Calculated properties

compound	symmetry	functional	electron effective mass in the ab plane [m₀]	electron effective mass along the c axis [m₀]
CaCrTi(PO4)3	R3c	r2SCAN+U	19	15